[r²SCAN+rVV10 with HSE06 band edges] trigonal Se in P3121, F on Se's site: photoluminescence linewidth at room temperature for recombination of a valence-band hole with the defect in charge state -1 = 0.26 eV
[r²SCAN with HSE06 band edges] kyanite-type Al2GeO5, antisite aluminum on the germanium sublattice, 2i site at (0.31, 0.29, 0.67) (remark: further charges may be stable): emission bandwidth at room temperature for electron capture by a center of charge 0 = 0.81 eV
[r²SCAN with HSE06 band edges] distorted perovskite CaHfS3, hafnium-site niobium (remark: further charges may be stable): photoluminescence linewidth at room temperature for recombination of a valence-band hole with the defect in charge state 0 = 0.34 eV
[r²SCAN with HSE06 band edges] monoclinic KHfS2F in P2_1/m, hafnium-site vanadium: photoluminescence linewidth at room temperature for recombination of a valence-band hole with the defect in charge state -1 = 0.46 eV
[r²SCAN+rVV10 with HSE06 band edges] sphalerite-type CdSe, antisite selenium on the cadmium sublattice: emission bandwidth at room temperature for electron capture by a center of charge +1 = 0.37 eV
[r²SCAN+rVV10 with HSE06 band edges] rhombohedral Bi2Te3 in R-3m, interstitial Te: emission bandwidth at room temperature for electron capture by a center of charge +1 = 0.28 eV
[r²SCAN+rVV10 with HSE06 band edges] orthorhombic GeAsSe in Pnna, selenium-site iodine (remark: further charges may be stable): photoluminescence linewidth at room temperature for recombination of a valence-band hole with the defect in charge state -1 = 0.29 eV
[r²SCAN+rVV10 with HSE06 band edges] HgCd3Cl8 in R-3m, S on Cl's site, site 18h at 0.16 0.84 0.58: emission bandwidth at room temperature for electron capture by a center of charge 0 = 0.46 eV
[r²SCAN+rVV10 with HSE06 band edges] monoclinic BaBi2O4 in C2/m, interstitial oxygen (remark: further charges may be stable): photoluminescence linewidth at room temperature for recombination of a valence-band hole with the defect in charge state -1 = 0.58 eV
[r²SCAN with HSE06 band edges] monoclinic NaVO2F2 in P2_1, sodium-site magnesium (remark: further charges may be stable): photoluminescence linewidth at room temperature for recombination of a valence-band hole with the defect in charge state 0 = 0.67 eV
[r²SCAN with HSE06 band edges] orthorhombic CuMgVO4 in Cmcm, magnesium-site aluminum (remark: further charges may be stable): photoluminescence linewidth at room temperature for recombination of a valence-band hole with the defect in charge state 0 = 0.45 eV
[r²SCAN with HSE06 band edges] monoclinic Sm2CoScO6 in P2_1/c, antisite cobalt on the scandium sublattice: photoluminescence linewidth at room temperature for recombination of a valence-band hole with the defect in charge state -2 = 0.35 eV
[r²SCAN with HSE06 band edges] triclinic Hf3TiO8 in P-1, titanium-site vacancy (remark: further charges may be stable): emission bandwidth at room temperature for electron capture by a center of charge -3 = 0.72 eV
[r²SCAN with HSE06 band edges] Ca2Al2Hf2O9 in Pbcn, F on O's site, site 8d at 0.01 0.23 0.93 (remark: further charges may be stable): photoluminescence linewidth at room temperature for recombination of a valence-band hole with the defect in charge state 0 = 0.75 eV
[r²SCAN with HSE06 band edges] anti-bixbyite Mg3N2, interstitial nitrogen (remark: further charges may be stable): photoluminescence linewidth at room temperature for recombination of a valence-band hole with the defect in charge state 0 = 0.63 eV
[r²SCAN with HSE06 band edges] ZnSe, zinc-site nickel (remark: further charges may be stable): photoluminescence linewidth at room temperature for recombination of a valence-band hole with the defect in charge state -1 = 0.24 eV
[r²SCAN with HSE06 band edges] calcium ferrite-type SrIn2O4, oxygen-site vacancy, Wyckoff site 4c, atomic coordinates 0.48, 0.25, 0.28 (remark: further charges may be stable): photoluminescence linewidth at room temperature for recombination of a valence-band hole with the defect in charge state +1 = 0.53 eV
[r²SCAN with HSE06 band edges] two-layer pseudowollastonite (CaSiO3) in C2/c, C on O's site, site 8f at 0.11 0.31 0.75 (remark: further charges may be stable): emission bandwidth at room temperature for electron capture by a center of charge +1 = 0.85 eV
[r²SCAN with HSE06 band edges] YVO4 in Cmcm, Zr on Y's site (remark: further charges may be stable): photoluminescence linewidth at room temperature for recombination of a valence-band hole with the defect in charge state 0 = 0.75 eV
[r²SCAN with HSE06 band edges] monoclinic CuAlTeS in Cc, aluminum-site silicon: photoluminescence linewidth at room temperature for recombination of a valence-band hole with the defect in charge state 0 = 0.40 eV
[r²SCAN+rVV10 with HSE06 band edges] tetragonal Ba2GeSb4S10 in P4_2/mbc, antimony-site iron, Wyck. 8h, x/a = 0.04, y/b = 0.84, z/c = 0: photoluminescence linewidth at room temperature for recombination of a valence-band hole with the defect in charge state -1 = 0.35 eV
[r²SCAN with HSE06 band edges] orthorhombic CdZn3O4 in Pmn2_1, oxygen-site vacancy, 2a (0, 0.8, 0.13) (remark: further charges may be stable): photoluminescence linewidth at room temperature for recombination of a valence-band hole with the defect in charge state 0 = 0.44 eV
[r²SCAN with HSE06 band edges] rhombohedral MgHgO2 in R-3m, mercury-site lithium (remark: further charges may be stable): emission bandwidth at room temperature for electron capture by a center of charge 0 = 0.48 eV
[r²SCAN with HSE06 band edges] MgZn3O4 in Pmn21, Mg vacancy (remark: further charges may be stable): emission bandwidth at room temperature for electron capture by a center of charge -1 = 0.45 eV
[r²SCAN with HSE06 band edges] CrVO4-type InVO4, indium-site magnesium: emission bandwidth at room temperature for electron capture by a center of charge 0 = 0.60 eV
[r²SCAN with HSE06 band edges] monoclinic LuNbO4 in P2/c, lutetium-site magnesium (remark: further charges may be stable): emission bandwidth at room temperature for electron capture by a center of charge 0 = 0.71 eV
[r²SCAN with HSE06 band edges] LiTaO2 in P63/mmc, Ta vacancy: emission bandwidth at room temperature for electron capture by a center of charge -1 = 0.42 eV
[r²SCAN with HSE06 band edges] alpha-Si3N4, silicon-site zinc, Wyckoff site 6c, atomic coordinates 0.09, 0.83, 0.29 (remark: further charges may be stable): emission bandwidth at room temperature for electron capture by a center of charge -1 = 0.65 eV
[r²SCAN with HSE06 band edges] monoclinic Na2Te2O5 in C2/c, interstitial sodium (remark: further charges may be stable): photoluminescence linewidth at room temperature for recombination of a valence-band hole with the defect in charge state 0 = 0.76 eV
[r²SCAN with HSE06 band edges] LiGeBO4 in I-4, Be on B's site (remark: further charges may be stable): emission bandwidth at room temperature for electron capture by a center of charge 0 = 0.80 eV
[r²SCAN+rVV10 with HSE06 band edges] tetragonal NaLi2CuBr4 in I-42m, bromine-site vacancy (remark: further charges may be stable): photoluminescence linewidth at room temperature for recombination of a valence-band hole with the defect in charge state -1 = 0.56 eV
[r²SCAN+rVV10 with HSE06 band edges] orthorhombic BaZnSnS4 in Fdd2, tin-site nickel, Wyckoff position 16b at (0.07, 0.38, 0.29) (remark: further charges may be stable): emission bandwidth at room temperature for electron capture by a center of charge 0 = 0.43 eV